DFT results

Cl₈Li₂MnNp (P2/m, No. 10); r2SCAN+U+rVV10; magnitude of ms(Mn) with SOC 4.44 μB; magnitude of ms(Np) with SOC 2.70 μB
ClGdPo (P4/nmm, No. 129); r2SCAN+rVV10; magnitude of ms(Gd) with SOC 6.99 μB